Simulation summary

pentacopper silicide (P-62m); r2SCAN; Eliashberg coupling constant λ 0.33; partial λ of the lowest three phonon branches relative to λ_tot 34 %; superconducting critical temperature Tc 0.00 K; anisotropic superconducting transition temperature 0.00 K; phonon-enhanced Sommerfeld coefficient 5.8 mJ/(K² mol of formula units); Fermi-level density of states g(EF) summed over spin 0.31 per eV per atom
YIrSi3 (I4mm); r2SCAN; Eliashberg coupling constant λ 0.41; partial λ of the lowest three phonon branches relative to λ_tot 26 %; superconducting critical temperature Tc 0.41 K; anisotropic superconducting transition temperature 0.47 K; superconducting transition temperature from the McMillan formula 0.50 K; Allen–Dynes Tc 0.50 K
Ru2YGe2 (I4/mmm); r2SCAN; Eliashberg coupling constant λ 0.30; partial λ of the lowest three phonon branches relative to λ_tot 40 %; superconducting critical temperature Tc 0.00 K; anisotropic superconducting transition temperature 0.00 K; phonon-enhanced Sommerfeld coefficient 6.1 mJ/(K² mol of formula units); Fermi-level density of states g(EF) summed over spin 0.40 per eV per atom
SnAuCu (I4/mmm); r2SCAN; Eliashberg coupling constant λ 0.47; partial λ of the lowest three phonon branches relative to λ_tot 40 %; superconducting critical temperature Tc 0.40 K; anisotropic superconducting transition temperature 0.47 K; superconducting transition temperature from the McMillan formula 0.47 K; Allen–Dynes Tc 0.48 K
Ag2YbSi2 (I4/mmm); r2SCAN; Eliashberg coupling constant λ 0.15; partial λ of the lowest three phonon branches relative to λ_tot 22 %; superconducting critical temperature Tc 0.00 K; anisotropic superconducting transition temperature 0.00 K; phonon-enhanced Sommerfeld coefficient 5.3 mJ/(K² mol of formula units); Fermi-level density of states g(EF) summed over spin 0.39 per eV per atom
δ-hafnium mononitride; PBEsol+SOC; Eliashberg coupling constant λ 0.72; partial λ of the lowest three phonon branches relative to λ_tot 67 %; superconducting critical temperature Tc 7.3 K; anisotropic superconducting transition temperature 7.7 K; superconducting transition temperature from the McMillan formula 8.4 K; Allen–Dynes Tc 8.8 K [observed: superconducting temperature 6.2 K]
Ga4Cu3NiY2 (P-4m2); r2SCAN; Eliashberg coupling constant λ 0.48; partial λ of the lowest three phonon branches relative to λ_tot 31 %; superconducting critical temperature Tc 0.65 K; anisotropic superconducting transition temperature 0.70 K; superconducting transition temperature from the McMillan formula 0.77 K; Allen–Dynes Tc 0.79 K
α-zirconium; r2SCAN; Eliashberg coupling constant λ 0.54; partial λ of the lowest three phonon branches relative to λ_tot 64 %; superconducting critical temperature Tc 1.4 K; anisotropic superconducting transition temperature 1.5 K; superconducting transition temperature from the McMillan formula 1.6 K; Allen–Dynes Tc 1.6 K [observed: electron–phonon coupling constant 0.41 (empirical value), superconducting temperature 0.54 K]